Simulation summary

r2SCAN meta-GGA run on rubidium bismuth oxide (RbBiO3) (R-3), no spin finished: formation energy = -1.26 eV per atom
r2SCAN meta-GGA run on BaTlPb (P3m1) finished: formation energy = -0.56 eV per atom
r2SCAN meta-GGA run on Zr-Mn-Fe-Al compound ZrMn2Fe4Al6 (Immm) finished: formation energy = -0.34 eV per atom
r²SCAN+rVV10 run on lanthanum nickel silicide (LaNiSi) (Cmce) finished: formation energy = -0.76 eV per atom
PET-OMAD-S (machine-learned potential) run on indium aluminum arsenide (In2AlAs3) (P-3m1) finished: formation energy = -0.11 eV per atom
r²SCAN+rVV10 run on Cs2PoSe3 (Cm) finished: formation energy = -0.86 eV per atom
r²SCAN+U run on strontium iron oxide (Sr2Fe2O5) (Pnma) finished: formation energy = -2.42 eV per atom; vs observed: Sr2Fe2O5 (Ima2): formation enthalpy -509.6 kcal/mol (298 K)
r2SCAN meta-GGA run on GdNiBC (P4/nmm) finished: formation energy = -0.54 eV per atom